Simulation summary

When Zr<sub>5</sub>Pb<sub>3</sub>P (space group P6<sub>3</sub>/mcm, no. 193) is calculated with r²SCAN, the bulk modulus is 109 GPa.
When Ca<sub>8</sub>PdAu<sub>2</sub> (space group C2/m, no. 12) is calculated with r²SCAN, the resistivity times mean free path along worst axis is 23.1 ×10⁻¹⁶ Ω m².
When C17H20AlNS (space group P-1) is calculated with r2SCAN+rVV10, the energy above hull is 188 meV/atom, the cohesive energy is 4.80 eV/atom and the density is 1.29 g/cm³.
When alpha-N (space group Pa-3) (-3.6% uniaxial strain along [110]) is calculated with TASK, the mean electron mass is 2.21 m_e.
We ran r²SCAN on La2Pd3Ga4Ge (space group P-4m2) and found that its states at the Fermi level is 0.56 per eV per atom.
When n-type conduction in K<sub>2</sub>B<sub>2</sub>S<sub>7</sub> (space group C2/c, no. 15) is calculated with r2SCAN with spin–orbit coupling, the highest power factor over relaxation time (300 K) is 20 ×10¹⁰ W/(m K² s), the highest power factor over relaxation time (600 K) is 32 ×10¹⁰ W/(m K² s) and the highest power factor over relaxation time (900 K) is 37 ×10¹⁰ W/(m K² s).
When KFeMo<sub>2</sub>O<sub>8</sub> (space group P-3m1, no. 164) is calculated with r2SCAN+U, the field gradient Vzz (K) is -2.72 ×10²¹ V/m², the field gradient's asymmetry (K) is 0.00, the quadrupole coupling size (K) is 3.97 MHz, the highest NQR line (K) is 1.99 MHz, the field gradient Vzz (Fe) is -0.77 ×10²¹ V/m² and the field gradient's asymmetry (Fe) is 0.01.
We ran r²SCAN on BaNiNp2S4 (space group Cmcm) and found that its plasma frequency is 0.73 eV, its rms Fermi velocity is 2.15 ×10⁵ m/s, its resistivity times mean free path is 207 ×10⁻¹⁶ Ω m², its lowest plasma frequency is 0.64 eV, its highest plasma frequency is 0.80 eV and its resistivity times mean free path along best axis is 181 ×10⁻¹⁶ Ω m².
We ran r²SCAN on ScZrFeRu (space group F-43m, no. 216) and found that its interband ε2 (0.5 eV) is 28, its interband ε2 (0.75 eV) is 13, its interband ε2 (1 eV) is 9.3, its interband ε2 (1.25 eV) is 12, its interband ε2 (1.5 eV) is 25 and its interband ε2 (2 eV) is 23.
When MoFeSn (space group F-43m, no. 216) is calculated with HSE06, the calculated least direct gap is 1.19 eV, the calculated band gap with spin-orbit coupling is 0.47 eV and the calculated least direct gap with spin-orbit coupling is 1.04 eV.
We ran r2SCAN+U+rVV10 on CoMoTeO6 (space group P21212) and found that its mean electron mass is 1.70 m_e.
When In4GaN5 (space group I4/m) (+1.6% uniaxial strain along [100], other dimensions held) is calculated with r²SCAN, the energy relative to the unstrained cell is 2.725 meV/atom and the uniaxial stress, positive in tension is 4.793 GPa.
When the (211) surface plane of SrMnO<sub>3</sub> (strontium manganite) (space group Pm-3m, no. 221) (top layer half a plane of O, then SrMnO, from the bulk band edges) is calculated with HSE06, the surface ionization energy is 6.79 eV.
We ran HSE06 with spin–orbit coupling on hole carriers in Ag<sub>2</sub>GaAlSe<sub>4</sub> (space group I-4, no. 82) and found that its Seebeck coefficient at 600 K (doping 1e+18 per cm³) is 634 μV/K, its Seebeck coefficient at 600 K (doping 1e+19 per cm³) is 438 μV/K, its Seebeck coefficient at 600 K (doping 1e+20 per cm³) is 259 μV/K and its Seebeck coefficient at 600 K (doping 1e+21 per cm³) is 126 μV/K.
We ran r²SCAN on a Ta-for-Hf substitution in ferroelectric orthorhombic hafnia (remark: some electrons of Ta_Hf(-3) may be the host's own) and found that its transition level above valence band (-1/-3) is 4.51 eV.
We ran r2SCAN+U on SrMn(PO<sub>4</sub>)<sub>2</sub> (space group P-3, no. 147) (600 K) and found that its lattice thermal conductivity within one 100 nm grain (a) is 2.0 W/(m K), its lattice thermal conductivity within one 100 nm grain (b) is 2.0 W/(m K) and its lattice thermal conductivity within one 100 nm grain (c) is 1.1 W/(m K).